First-principles data

- TlBH4 [F-43m]: r2SCAN+rVV10 dS/dΩ of the strongest Raman line within 1500–3000 cm⁻¹ 772.6 10⁻⁹ per cm and steradian